According to r2SCAN+rVV10, Sr2RhPt3Bi4 (P-4m2) has an average Sr Bader charge of 1.45 e, an average Rh Bader charge of -0.64 e, an average Pt Bader charge of -1.09 e and an average Bi Bader charge of 0.25 e.
At the r²SCAN level, ScMgPt<sub>2</sub>Al<sub>2</sub> (P-3m1) shows an average Sc Bader charge of 1.62 e, an average Mg Bader charge of 1.61 e, an average Pt Bader charge of -3.24 e and an average Al Bader charge of 1.62 e.
According to r²SCAN, RbAuH<sub>2</sub> (I4/mcm) has an average Rb Bader charge of 0.83 e, an average Au Bader charge of -0.23 e and an average H Bader charge of -0.30 e.
At the r²SCAN level, CaCeReH<sub>6</sub> (F-43m) shows an average Ca Bader charge of 1.48 e, an average Ce Bader charge of 1.74 e, an average Re Bader charge of 0.07 e and an average H Bader charge of -0.55 e.
At the r²SCAN level, YCuIn<sub>4</sub> (Cmcm) shows an average Y Bader charge of 1.57 e, an average Cu Bader charge of -0.53 e and an average In Bader charge of -0.26 e.
According to r²SCAN, MgSO<sub>4</sub> (Pmn2<sub>1</sub>) has an average Mg Bader charge of 1.80 e, an average S Bader charge of 4.11 e and an average O Bader charge of -1.48 e.
According to r²SCAN, Mn<sub>3</sub>Ga<sub>2</sub>Cr<sub>12</sub>Se<sub>24</sub> (I-4m2) has an average Mn Bader charge of 1.15 e, an average Ga Bader charge of 1.09 e, an average Cr Bader charge of 1.27 e and an average Se Bader charge of -0.87 e.
According to r²SCAN, Heusler GdCu<sub>2</sub>In has an average Gd Bader charge of 1.41 e, an average Cu Bader charge of -0.60 e and an average In Bader charge of -0.21 e.
According to r2SCAN+rVV10, C<sub>14</sub>H<sub>14</sub>N<sub>2</sub>O (P-1) has an average C Bader charge of 0.23 e, an average H Bader charge of 0.05 e, an average O Bader charge of -1.24 e and an average N Bader charge of -1.31 e.
According to r²SCAN, SrIrSiO<sub>6</sub> (P312) has an average Sr Bader charge of 1.71 e, an average Ir Bader charge of 2.25 e, an average Si Bader charge of 3.31 e and an average O Bader charge of -1.21 e.
At the r²SCAN level, Hf2MnIr (P4/mmm) shows an average Hf Bader charge of 1.50 e, an average Mn Bader charge of -0.76 e and an average Ir Bader charge of -2.24 e.
According to r²SCAN, CuPH<sub>2</sub>Se<sub>4</sub> (P1) has an average Cu Bader charge of 0.42 e, an average P Bader charge of 0.48 e, an average H Bader charge of -0.01 e and an average Se Bader charge of -0.22 e.
According to r²SCAN, PrInO<sub>3</sub> perovskite has an average Pr Bader charge of 2.21 e, an average In Bader charge of 1.93 e and an average O Bader charge of -1.38 e.
At the r2SCAN+rVV10 level, RbLaCdCl6 (P-31c) shows an average Rb Bader charge of 0.88 e, an average La Bader charge of 2.13 e, an average Cd Bader charge of 1.23 e and an average Cl Bader charge of -0.71 e.
At the r2SCAN+rVV10 level, C<sub>5</sub>H<sub>7</sub>ClN<sub>2</sub>NiO<sub>4</sub> (Pna2<sub>1</sub>) shows an average Ni Bader charge of 1.31 e, an average C Bader charge of 0.81 e, an average O Bader charge of -1.24 e, an average N Bader charge of -1.30 e, an average H Bader charge of 0.41 e and an average Cl Bader charge of -0.71 e.
According to r²SCAN, ScNiRuZn (Pmmm) has an average Sc Bader charge of 1.49 e, an average Ni Bader charge of -0.57 e, an average Ru Bader charge of -0.94 e and an average Zn Bader charge of 0.03 e.
At the r²SCAN level, Ta<sub>5</sub>Rh (Cmmm) shows an average Ta Bader charge of 0.28 e and an average Rh Bader charge of -1.42 e.
According to r²SCAN, Li<sub>15</sub>Au<sub>4</sub> (I-43d) has an average Li Bader charge of 0.85 e and an average Au Bader charge of -3.18 e.
According to r²SCAN, La<sub>2</sub>Cu<sub>3</sub>Ga (Pmm2) has an average La Bader charge of 1.43 e, an average Cu Bader charge of -0.71 e and an average Ga Bader charge of -0.72 e.
According to r2SCAN+rVV10, SnBiSb<sub>2</sub> (P4/mmm) has an average Sn Bader charge of 0.36 e, an average Bi Bader charge of 0.26 e and an average Sb Bader charge of -0.31 e.
At the r²SCAN level, AgVO3 (Cmcm) shows an average Ag Bader charge of 0.80 e, an average V Bader charge of 2.28 e and an average O Bader charge of -1.03 e.
At the r²SCAN level, Ti12In3Bi (Pmmm) shows an average Ti Bader charge of 0.56 e, an average In Bader charge of -1.68 e and an average Bi Bader charge of -1.66 e.
According to r2SCAN+U+rVV10, NiHI<sub>3</sub> (P-1) has an average Ni Bader charge of 0.79 e, an average H Bader charge of 0.02 e and an average I Bader charge of -0.27 e.
According to r2SCAN+rVV10, ordered Cs<sub>1.5</sub>Na<sub>0.5</sub>ZnCl<sub>4</sub> (P-3m1) has an average Cs Bader charge of 0.88 e, an average Na Bader charge of 0.88 e, an average Zn Bader charge of 1.17 e and an average Cl Bader charge of -0.73 e.
At the r²SCAN level, TaRu<sub>5</sub> (P-62m) shows an average Ta Bader charge of 1.36 e and an average Ru Bader charge of -0.27 e.
According to r²SCAN, Ba<sub>2</sub>ScTaS<sub>6</sub> (R-3m) has an average Ba Bader charge of 1.58 e, an average Sc Bader charge of 1.83 e, an average Ta Bader charge of 2.25 e and an average S Bader charge of -1.21 e.
At the r2SCAN+rVV10 level, Y<sub>2</sub>H<sub>2</sub>Br<sub>3</sub>Cl (P3m1) shows an average Y Bader charge of 2.02 e, an average H Bader charge of -0.64 e, an average Br Bader charge of -0.68 e and an average Cl Bader charge of -0.74 e.
At the r²SCAN level, Y<sub>12</sub>Ni<sub>6</sub>P (Im-3) shows an average Ni Bader charge of -1.90 e and an average P Bader charge of -2.10 e.
According to r²SCAN, LaYRu (P-62m) has an average La Bader charge of 1.07 e, an average Y Bader charge of 1.27 e and an average Ru Bader charge of -2.34 e.
According to r²SCAN, Sr<sub>3</sub>Ag<sub>4</sub>In<sub>4</sub> (Immm) has an average Sr Bader charge of 1.39 e, an average Ag Bader charge of -0.80 e and an average In Bader charge of -0.25 e.
According to r2SCAN+rVV10, ordered La<sub>3</sub>PSe<sub>0.5</sub>S<sub>1.5</sub> (C2/m) has an average La Bader charge of 1.62 e, an average P Bader charge of -1.86 e, an average Se Bader charge of -1.45 e and an average S Bader charge of -1.52 e.
According to r2SCAN+rVV10, C<sub>15</sub>H<sub>18</sub>F<sub>2</sub>O<sub>4</sub> (P2<sub>1</sub>) has an average C Bader charge of 0.27 e, an average H Bader charge of 0.11 e, an average O Bader charge of -1.15 e and an average F Bader charge of -0.68 e.